When K₂HAsO₄·6H₂O in Cc, No. 9 is calculated with DFT-r2SCAN, the DOS effective mass m_d* of the conduction band is 0.56 m_0, the N_C (300 K) is 1.1e+19 cm^-3, the energy difference between the first and second conduction bands is 0.70 eV, the m_h is 30 m_0, the hole DOS effective mass is 15 m_0 and the hole effective density of states (Nv) at 300 K is 1.4e+21 cm^-3. We ran r2SCAN+U on BaFe₂Nb₂P₆O₂₄ in P2₁/c, No. 14 and found that its DOS effective mass m_d* of the conduction band is 21 m_0, its N_C (300 K) is 2.5e+21 cm^-3, its energy distance to the next-lowest conduction band with the same spin orientation is 0.01 eV, its m_h is 7.8 m_0, its hole DOS effective mass is 6.7 m_0 and its hole effective density of states (Nv) at 300 K is 4.3e+20 cm^-3. We ran r2SCAN+U on Ni₂Fe₃NbP₆O₂₄ in R3, No. 146 and found that its DOS effective mass m_d* of the conduction band is 7.0 m_0, its N_C (300 K) is 4.7e+20 cm^-3, its energy distance to the next-lowest conduction band with the same spin orientation is 0.01 eV, its E_CBM(opposite spin) − E_CBM is 0.20 eV, its m_h is 3.9 m_0 and its hole DOS effective mass is 4.0 m_0. We ran r2SCAN+rVV10 on RbLiBaCl4 in P21/m and found that its DOS effective mass m_d* of the conduction band is 0.49 m_0, its N_C (300 K) is 8.5e+18 cm^-3, its energy difference between the first and second conduction bands is 0.64 eV, its m_h is 1.6 m_0, its hole DOS effective mass is 4.6 m_0 and its hole effective density of states (Nv) at 300 K is 2.4e+20 cm^-3. We ran DFT-r2SCAN on MgEr₂S₄ in Fd-3m, No. 227 and found that its DOS effective mass m_d* of the conduction band is 0.45 m_0, its N_C (300 K) is 7.6e+18 cm^-3, its energy difference between the first and second conduction bands is 0.41 eV, its m_h is 1.2 m_0, its hole DOS effective mass is 2.8 m_0 and its hole effective density of states (Nv) at 300 K is 1.2e+20 cm^-3. We ran r2SCAN+U+rVV10 on SnFe₂Br₈ in C2/m, No. 12 and found that its DOS effective mass m_d* of the conduction band is 11 m_0, its N_C (300 K) is 9.2e+20 cm^-3, its energy distance to the next-lowest conduction band with the same spin orientation is 0.14 eV, its m_h is 2.3 m_0, its hole DOS effective mass is 3.0 m_0 and its hole effective density of states (Nv) at 300 K is 1.3e+20 cm^-3. We ran DFT-r2SCAN on TaPaLi₂O₆ in P2₁/c, No. 14 and found that its DOS effective mass m_d* of the conduction band is 5.0 m_0, its N_C (300 K) is 2.8e+20 cm^-3, its energy difference between the first and second conduction bands is 0.00 eV, its m_h is 3.1 m_0, its hole DOS effective mass is 4.0 m_0 and its hole effective density of states (Nv) at 300 K is 2e+20 cm^-3. We ran r2SCAN+rVV10 on PuTlGeS₃ in P2₁/m, No. 11 and found that its DOS effective mass m_d* of the conduction band is 2.7 m_0, its N_C (300 K) is 1.1e+20 cm^-3, its energy distance to the next-lowest conduction band with the same spin orientation is 0.04 eV, its hole DOS effective mass is 19 m_0, its hole effective density of states (Nv) at 300 K is 2.1e+21 cm^-3 and its valence-band separation E_v1 − E_v2 within the VBM spin channel is 0.00 eV. We ran r2SCAN+rVV10 on BaS₃ in P2₁2₁2, No. 18 and found that its DOS effective mass m_d* of the conduction band is 0.64 m_0, its N_C (300 K) is 1.3e+19 cm^-3, its energy difference between the first and second conduction bands is 0.22 eV, its m_h is 2.0 m_0, its hole DOS effective mass is 4.2 m_0 and its hole effective density of states (Nv) at 300 K is 2.1e+20 cm^-3. We ran DFT-r2SCAN on Ga₃SnB₄O₁₂ in R32, No. 155 and found that its DOS effective mass m_d* of the conduction band is 6.1 m_0, its N_C (300 K) is 3.8e+20 cm^-3, its energy distance to the next-lowest conduction band with the same spin orientation is 3.93 eV, its m_h is 1.9 m_0, its hole DOS effective mass is 2.4 m_0 and its hole effective density of states (Nv) at 300 K is 9.3e+19 cm^-3. We ran r2SCAN+U on VTaInO₆ in C2/c, No. 15 and found that its DOS effective mass m_d* of the conduction band is 2.8 m_0, its N_C (300 K) is 1.2e+20 cm^-3, its energy distance to the next-lowest conduction band with the same spin orientation is 0.08 eV, its E_CBM(opposite spin) − E_CBM is 0.62 eV, its m_h is 11 m_0 and its hole DOS effective mass is 13 m_0. We ran r2SCAN+rVV10 on Ba6Bi2SbN in P21/c and found that its DOS effective mass m_d* of the conduction band is 0.21 m_0, its N_C (300 K) is 2.5e+18 cm^-3, its energy difference between the first and second conduction bands is 0.29 eV, its m_h is 1.4 m_0, its hole DOS effective mass is 3.1 m_0 and its hole effective density of states (Nv) at 300 K is 1.4e+20 cm^-3.